- Sr2CoPdO4 (P4/mmm, tetragonal): r2SCAN+U volume of the conventional unit cell 138.6 Å³, number of formula units Z 1, volume per atom 17.32 Å³
- SrCaZnGa (Amm2, orthorhombic): AM05 volume of the conventional unit cell 221.6 Å³, number of formula units Z 2, volume per atom 27.70 Å³
- RuBiSb (P21/c): MACE-MPA-0 (machine-learned potential) volume of the conventional unit cell (Z = 4) 279.4 Å³
- HfCuAu (P4/nmm, tetragonal): r²SCAN volume of the conventional unit cell (Z = 2) 100.6 Å³
- InPO2 (R-3m, rhombohedral): LDA volume of the conventional unit cell (hexagonal axes, Z = 3) 163.2 Å³, volume per atom 13.60 Å³
- meisserite (Na5UO2(HSO4)(SO4)3·H2O): r2SCAN+rVV10 volume of the conventional unit cell (64 atoms) 769.9 Å³
- Ti3SnO8 (P2, monoclinic): PET-OMat-S (machine-learned potential) volume of the conventional unit cell (12 atoms) 131.9 Å³
- NbBi (P4/nmm, tetragonal): r²SCAN volume of the conventional unit cell 100.4 Å³, number of formula units Z 2